Calculated properties

LaSc2Pd9 (space group P4/mmm) / DFT-r2SCAN / cell volume V (12 atoms) 199.7 Å³ / volume per atom 16.64 Å³
TlBiO₂ (space group P2) / DFT-HSE06 / conventional cell volume (Z = 4) 352.5 Å³
Ag₂InAsS₄ (space group C2) / DFT-PBEsol / cell volume 380.5 Å³ / number of atoms in the cell 16
Cr4AlB5 (space group Cmcm) / DFT-r2SCAN / volume of the unit cell (40 atoms) 344.8 Å³
W₃Nb (space group Pm-3n) / DFT-PBEsol / unit-cell volume (Z = 2) 131.4 Å³
Ca₂N₂Cl (space group C2/c) / PET-OMAD-S (machine-learned potential) / cell volume 329.7 Å³ / number of atoms in the cell 20
D022 NbPd3 (space group I4/mmm) / DFT-PBEsol / unit cell volume 119.6 Å³ / number of atoms in the cell 8
TbPtP (space group F-43m) / DFT-r2SCAN / unit cell volume (Z = 4) 249.1 Å³